We ran r²SCAN+rVV10 on Tb4Y12As15Te in Im-3m and found that its unit cell volume (Z = 2) is 1584 Å³. When delta-AlO(OH) in Pmn2_1 is calculated with r²SCAN+rVV10, the volume of the unit cell (Z = 2) is 56.00 Å³ and the volume per atom is 7.000 Å³. When GaAlNSb in R3m is calculated with rev-vdW-DF2, the unit-cell volume (hexagonal axes) is 223.0 Å³ and the number of atoms in the cell is 12. We ran PBEsol on rock-salt MgSe and found that its conventional cell volume is 161.7 Å³ and its number of atoms in the cell is 8.